CrRhSnO6 (P42nm), (110) surface, ending in 3 O over Cr2Rh2Sn2O6 by r²SCAN -> tensile surface stress averaged over directions 1.2 N/m
TiAl3-type Ga3Ta (112) surface, top layer Ga3Ta, then Ga3Ta by r²SCAN -> tensile surface stress averaged over directions 3.7 N/m
GdPS (Pnma), (001) surface, ending in S over S and Gd by r²SCAN -> tensile surface stress averaged over directions 2.8 N/m
trigonal In2AuPd (10-10) surface (P-3m1, no. 164), top layer In, then PdAu by r²SCAN -> tensile surface stress averaged over directions -0.5 N/m
Y4PdAg2Ga (R-3m), (10-11) surface, ending in half a plane of Pd over Y by r²SCAN -> tensile surface stress averaged over directions 0.6 N/m
orthorhombic Bi2SeS2 (101) surface (Immm, no. 71), top layer Bi, then S by r2SCAN+rVV10 -> tensile surface stress averaged over directions 0.1 N/m
trigonal La2TeS2 (01-11) surface (P-3m1, no. 164), top layer S, then La by r2SCAN+rVV10 -> tensile surface stress averaged over directions 1.3 N/m
orthorhombic SnRuPr (001) surface (Pnma, no. 62), top layer Pr, then Sn by r²SCAN -> tensile surface stress averaged over directions 0.9 N/m
M-type lutetium tantalate (010) surface, top layer 2 O, then Lu by r²SCAN -> tensile surface stress averaged over directions 1.3 N/m
rhombohedral Sr3GeN3 (0001) surface (R-3, no. 148), top layer 3 Sr, then Ge by r²SCAN -> tensile surface stress averaged over directions -0.3 N/m
orthorhombic IrCrSc2O8 (010) surface (Cmmm, no. 65), top layer 2 O, then Sc2CrIrO4 by r²SCAN -> tensile surface stress averaged over directions 1.7 N/m
orthorhombic Co2YAsN (112) surface (Cmcm, no. 63), top layer CoAs, then YCo by r²SCAN -> tensile surface stress averaged over directions 0.9 N/m